DFT results

At the a fit to the RPA's screening (on r2SCAN's bands) level, Cs6Ni3As2P4 (Cmcm) shows an inverse range of the screening of 1.15 Å⁻¹.

According to a fit to the RPA's screening (on r2SCAN's bands), CdZn3S4 (P-43m) has an inverse range of the screening of 1.27 Å⁻¹.

At the a fit to the RPA's screening (on r2SCAN's bands) level, Ga5V4O16(PO4)·H2O (P1) shows an inverse range of the screening of 1.21 Å⁻¹.

At the a fit to the RPA's screening (on r2SCAN's bands) level, YSF (P-6m2) shows an inverse range of the screening of 1.37 Å⁻¹.